Simulation summary

Within r2SCAN+D3(BJ), RbCuC2 (#123) is found to have a cell volume of 97.52 Å³ and a number of atoms in the cell of 4. Within revTPSS, Laves phase CsBi2 (Fd-3m) is found to have a volume of the conventional unit cell (24 atoms) of 902.4 Å³. Within PBEsol, Al2AsSb (#160) is found to have a unit cell volume (hexagonal axes) of 312.5 Å³ and a number of formula units Z of 3. Within r2SCAN+rVV10, Na2Zn7Sn2As8 (#137) is found to have a cell volume (Z = 2) of 834.9 Å³. β-V2O5 (P21/m) was studied in r2SCAN+rVV10, where its conventional cell volume equals 156.0 Å³ and its number of atoms in the cell equals 14. NaPb3 (#221) was studied in PET-MAD-S 1.6 (machine-learned potential), where its unit cell volume equals 117.4 Å³, its number of atoms in the cell equals 4 and its volume per atom equals 29.35 Å³. Sr3V2Se7 (I4/mmm) was studied in GAM, where its cell volume (Z = 2) equals 655.2 Å³. ZnWO4 (C2/c) was studied in r2SCAN+rVV10, where its cell volume (Z = 4) equals 282.6 Å³.